Computed values

crystal & symmetry & method & result \\
\hline
monoclinic C$_{8}$H$_{7}$CuF$_{3}$N$_{4}$O$_{4}$S & Cc & r²SCAN+rVV10 & principal EFG component V$_{zz}$ at the Cu site 12.9 ×10²¹ V/m²; Cu quadrupolar asymmetry parameter η$_{Q}$ 0.75; magnitude of e²qQ/h at the Cu site 68.6 MHz; highest pure quadrupole resonance frequency of copper 37.4 MHz; principal EFG component V$_{zz}$ at the S site 1.98 ×10²¹ V/m²; S quadrupolar asymmetry parameter η$_{Q}$ 0.55 \\
tetragonal YBiOSe$_{2}$ & P4/nmm & r²SCAN+rVV10 & principal EFG component V$_{zz}$ at the O site 0.155 ×10²¹ V/m²; O quadrupolar asymmetry parameter η$_{Q}$ 0.00; magnitude of e²qQ/h at the O site 0.096 MHz; highest pure quadrupole resonance frequency of oxygen 0.029 MHz \\
tetragonal Rh$_{14}$CuZn & P4/mmm & r2SCAN & principal EFG component V$_{zz}$ at the Cu site 1.10 ×10²¹ V/m²; Cu quadrupolar asymmetry parameter η$_{Q}$ 0.00; magnitude of e²qQ/h at the Cu site 5.85 MHz; highest pure quadrupole resonance frequency of copper 2.92 MHz; principal EFG component V$_{zz}$ at the Zn site 0.46 ×10²¹ V/m²; Zn quadrupolar asymmetry parameter η$_{Q}$ 0.00 \\
Tl6BrCl5 & C2/m & r²SCAN+rVV10 & principal EFG component V$_{zz}$ at the Br site -0.70 ×10²¹ V/m²; Br quadrupolar asymmetry parameter η$_{Q}$ 0.53; magnitude of e²qQ/h at the Br site 5.23 MHz; highest pure quadrupole resonance frequency of bromine 2.73 MHz \\
tetragonal CaAg$_{2}$Al$_{2}$ & I4/mmm & r2SCAN & principal EFG component V$_{zz}$ at the Ca site 1.41 ×10²¹ V/m²; Ca quadrupolar asymmetry parameter η$_{Q}$ 0.00; magnitude of e²qQ/h at the Ca site 1.39 MHz; highest pure quadrupole resonance frequency of calcium 0.298 MHz; principal EFG component V$_{zz}$ at the Ag site -1.89 ×10²¹ V/m²; Ag quadrupolar asymmetry parameter η$_{Q}$ 0.00 \\
triclinic PdSeBr$_{2}$ & P$\bar{1}$ & r²SCAN+rVV10 & principal EFG component V$_{zz}$ at the Se site 42.4 ×10²¹ V/m²; Se quadrupolar asymmetry parameter η$_{Q}$ 0.09 \\
monoclinic C$_{6}$H$_{4}$BO$_{2}$Br & C2/c & r²SCAN+rVV10 & principal EFG component V$_{zz}$ at the B site 1.98 ×10²¹ V/m²; B quadrupolar asymmetry parameter η$_{Q}$ 0.22; magnitude of e²qQ/h at the B site 1.94 MHz; highest pure quadrupole resonance frequency of boron 0.979 MHz; principal EFG component V$_{zz}$ at the O site 12.9 ×10²¹ V/m²; O quadrupolar asymmetry parameter η$_{Q}$ 0.02 \\
rhombohedral CoNi$_{3}$Cu & R3m & r2SCAN & principal EFG component V$_{zz}$ at the Co site 2.61 ×10²¹ V/m²; Co quadrupolar asymmetry parameter η$_{Q}$ 0.00; magnitude of e²qQ/h at the Co site 26.5 MHz; highest pure quadrupole resonance frequency of cobalt 5.69 MHz; principal EFG component V$_{zz}$ at the Cu site -0.20 ×10²¹ V/m²; Cu quadrupolar asymmetry parameter η$_{Q}$ 0.00 \\
hexagonal Zr$_{6}$CuBi$_{2}$ & P$\bar{6}$2m & r2SCAN & principal EFG component V$_{zz}$ at the Cu site -0.33 ×10²¹ V/m²; Cu quadrupolar asymmetry parameter η$_{Q}$ 0.00; magnitude of e²qQ/h at the Cu site 1.76 MHz; highest pure quadrupole resonance frequency of copper 0.880 MHz; principal EFG component V$_{zz}$ at the Bi site 7.85 ×10²¹ V/m²; Bi quadrupolar asymmetry parameter η$_{Q}$ 0.00 \\
rhombohedral NiAuTe$_{2}$ & R$\bar{3}$m & r²SCAN+rVV10 & principal EFG component V$_{zz}$ at the Ni site 3.11 ×10²¹ V/m²; Ni quadrupolar asymmetry parameter η$_{Q}$ 0.00; magnitude of e²qQ/h at the Ni site 12.2 MHz; highest pure quadrupole resonance frequency of nickel 6.10 MHz; Te quadrupolar asymmetry parameter η$_{Q}$ 0.00 \\
monoclinic LaCoIr & C2/m & r2SCAN & principal EFG component V$_{zz}$ at the La site -3.28 ×10²¹ V/m²; magnitude of e²qQ/h at the La site 16.4 MHz; highest pure quadrupole resonance frequency of lanthanum 3.48 MHz; principal EFG component V$_{zz}$ at the Co site -3.29 ×10²¹ V/m²; Co quadrupolar asymmetry parameter η$_{Q}$ 0.60 \\
triclinic AgH$_{2}$As$_{3}$O$_{9}$ & P$\bar{1}$ & r2SCAN & principal EFG component V$_{zz}$ at the Ag site -5.85 ×10²¹ V/m²; Ag quadrupolar asymmetry parameter η$_{Q}$ 0.83 \\